DFT results

Task: estimate the LAK result for SrNb₂Si₂C (P4/mmm).
Answer: conventional cell volume 110.2 Å³ and number of atoms in the cell 6

Q: What does HSE06+D3(BJ) give for HfVSe2Te2 (P2/m)?
A: The conventional cell volume is 141.2 Å³ and the number of formula units Z is 1.

Q: What does r²SCAN give for the strontium silver silicide Sr₂AgSi₃ (Fddd)?
A: The conventional cell volume (96 atoms) is 2296 Å³ and the volume per atom is 23.92 Å³.

Q: What does r²SCAN give for the ruthenium iridium oxide RuIr₂O₆ (P4₂/mnm)?
A: The conventional cell volume (Z = 2) is 190.1 Å³ and the volume per atom is 10.56 Å³.

Task: estimate the r2SCAN+rVV10 result for BeHgZn₂S₃Se (Cm).
Answer: conventional cell volume 323.0 Å³ and number of formula units Z 2

Task: estimate the PBEsol result for the gallium aluminum carbide GaAl₂C (P6₃/mmc).
Answer: conventional cell volume (Z = 2) 106.6 Å³

Task: estimate the PBE0+SOC result for the lithium lutetium rhodium antimonide LiLuRhSb (Imm2).
Answer: conventional cell volume (8 atoms) 138.7 Å³

Q: What does PBE give for 3R-NbSe₂ (R3m)?
A: The conventional cell volume (hexagonal axes) is 218.5 Å³, the number of formula units Z is 3 and the volume per atom is 24.28 Å³.

Task: estimate the r2SCAN+U result for the silver mercury vanadium oxide AgHgVO₄ (Imma).
Answer: conventional cell volume 404.3 Å³ and number of atoms in the cell 28

Q: What does HSE12s give for FeAu₇ intermetallic (I4/mmm)?
A: The conventional cell volume (Z = 2) is 278.9 Å³.

Q: What does r²SCAN give for SiO2 (P6222)?
A: The conventional cell volume is 122.9 Å³, the number of atoms in the cell is 9 and the volume per atom is 13.65 Å³.

Q: What does SevenNet-0 (machine-learned potential) give for cubic ReO₃?
A: The conventional cell volume is 54.56 Å³ and the number of formula units Z is 1.

Q: What does SevenNet-l3i5 (machine-learned potential) give for V₂ZnPd₅ intermetallic (I4/mmm)?
A: The conventional cell volume is 235.8 Å³ and the number of formula units Z is 2.

Q: What does PBEsol give for chalcopyrite ZnSnAs₂?
A: The conventional cell volume (Z = 4) is 400.2 Å³.

Q: What does rev-vdW-DF2 give for La₂YTi intermetallic (Pmmm)?
A: The conventional cell volume (Z = 1) is 116.4 Å³.

Q: What does PBEsol give for SnGe₄Si (C2)?
A: The conventional cell volume (Z = 4) is 515.6 Å³.

Q: What does r²SCAN give for the nickel beryllium boride NiBe₂B₂ (I4/mmm)?
A: The conventional cell volume (10 atoms) is 77.60 Å³.

Task: estimate the r2SCAN+rVV10 result for the sodium vanadium oxide Na₃VO₄ (Pmn2₁).
Answer: conventional cell volume 230.7 Å³ and number of atoms in the cell 16

Task: estimate the r2SCAN+U result for pyrochlore Mn₂Sb₂O₇.
Answer: conventional cell volume 1050 Å³ and number of formula units Z 8

Task: estimate the rev-vdW-DF2 result for Ba₂LaPt₃Sn₃ intermetallic (R32).
Answer: conventional cell volume (hexagonal axes) 739.4 Å³ and number of formula units Z 3

Q: What does r²SCAN give for Mn₆FeRu intermetallic (Cmmm)?
A: The conventional cell volume (16 atoms) is 218.2 Å³.

Q: What does LDA give for RuCuAl2 (Fm-3m)?
A: The conventional cell volume (Z = 4) is 204.2 Å³ and the volume per atom is 12.76 Å³.

Q: What does BEEF-vdW give for Zr₄Ta₄TeSe₃ (I4mm)?
A: The conventional cell volume is 525.5 Å³ and the number of formula units Z is 2.

Q: What does PBE+D3(BJ) give for MnZnPCl (R3m) (remark: not the ground state)?
A: The conventional cell volume (hexagonal axes, Z = 3) is 266.3 Å³.

Task: estimate the r2SCAN+rVV10 result for the bismuth tungsten telluride Bi₂WTe₅ (P1).
Answer: conventional cell volume 2049 Å³, number of atoms in the cell 64 and volume per atom 32.01 Å³

Q: What does MACE-MPA-0 (machine-learned potential) give for CaZnO2 (P3m1)?
A: The conventional cell volume (Z = 1) is 60.62 Å³ and the volume per atom is 15.15 Å³.

Q: What does r²SCAN give for the strontium nickel palladium selenide Sr₄NiPd₃Se₈ (C2/m)?
A: The conventional cell volume is 826.6 Å³ and the number of atoms in the cell is 32.

Task: estimate the r2SCAN+rVV10 result for RbK(OH)Br (P2₁/m).
Answer: conventional cell volume (Z = 2) 238.7 Å³

Q: What does SevenNet-0 (machine-learned potential) give for Na₂Li₂OI₂ (I4/mmm)?
A: The conventional cell volume is 318.9 Å³ and the number of formula units Z is 2.

Q: What does r2SCAN+rVV10 give for K₂NaOCl (Amm2)?
A: The conventional cell volume (Z = 2) is 235.4 Å³.

Q: What does EAM (force field) give for Mg3Al5 (Amm2) (remark: doubtful: it relaxed to a cell whose proportions differ from the given one's by over 8%)?
A: The conventional cell volume is 304.5 Å³, the number of formula units Z is 2 and the volume per atom is 19.03 Å³.

Q: What does rev-vdW-DF2 give for SnZnO2 (P4/nmm)?
A: The conventional cell volume (8 atoms) is 120.9 Å³ and the volume per atom is 15.11 Å³.